DFT results

r2SCAN+rVV10 predicts that triclinic C$_{10}$H$_{10}$N$_{4}$ in P-1, No. 2 has an average volume of carbon atoms by Bader partitioning of 8.9 Å³, an average volume of hydrogen atoms by Bader partitioning of 5.9 Å³ and an average volume of nitrogen atoms by Bader partitioning of 15.7 Å³. DFT (r2SCAN) gives Rh2Be7 in Cmcm an average volume of rhodium atoms by Bader partitioning of 24.9 Å³ and an average volume of beryllium atoms by Bader partitioning of 2.3 Å³. r2SCAN+rVV10 predicts that monoclinic C$_{12}$H$_{18}$O$_{2}$S in C2, No. 5 has an average volume of carbon atoms by Bader partitioning of 9.8 Å³, an average volume of hydrogen atoms by Bader partitioning of 6.5 Å³, an average volume of oxygen atoms by Bader partitioning of 17.1 Å³ and an average volume of sulfur atoms by Bader partitioning of 17.4 Å³. DFT (r2SCAN) predicts that hexagonal Hf$_{4}$ZnSnN$_{2}$ in P-6m2, No. 187 has an average volume of hafnium atoms by Bader partitioning of 14.2 Å³, an average volume of zinc atoms by Bader partitioning of 22.0 Å³, an average volume of tin atoms by Bader partitioning of 25.7 Å³ and an average volume of nitrogen atoms by Bader partitioning of 12.0 Å³.